Crystal & Symmetry & Functional & Result \\
\hline
Bi2ZnO6 & P-31m & DFT (r2SCAN) & C11 229 GPa; C12 140 GPa; C13 75.4 GPa; C33 134 GPa; C44 39.8 GPa; C15 18.9 GPa \\
MgMn₅Ti(PO₄)₆ & P1 & r²SCAN+U & hole mass mh at 10° off the b-axis 6.8 m_e; m*h (15° off [1−11]) 18 m_e; mh* (16° from a*) 48 m_e \\
RbNi₄(PO₄)₃ & Pnnm & hybrid DFT (HSE06) & calculated minimum vertical gap between the valence and conduction bands 4.77 eV \\
NbTe2I2 & C2/m & r²SCAN+rVV10 & I 5p PDOS per atom integrated over occupied states 5.2; DOS-weighted average of E − E_VBM over occupied I 5p states -2.74 eV \\